First-principles data

DFT-r2SCAN gives AgCuAs₂S₂ [Pmc2₁] (1/1 superlattice) an average nearest-neighbor distance around Ag (CN = 4) of 2.532 Å.